Computed values

At the derived from HSE06, and from the study of self-trapping (r2SCAN, with the carrier's self-interaction removed), with any spin-orbit correction level, monoclinic SrW2O6 (C2/m) shows a calculated E_g (incl. any SOC shift) − small electron polaron level depth of 1.43 eV.